First-principles data

tetragonal Zr2AgZn2 (space group P4/mbm, #127)
functional: r2SCAN meta-GGA
resistivity × MFP, worst axis: 29.8 ×10⁻¹⁶ Ω m²

monoclinic Sc2Ti4Sn3N3 (space group C2/c, #15)
functional: r2SCAN meta-GGA
resistivity × MFP, worst axis: 42.1 ×10⁻¹⁶ Ω m²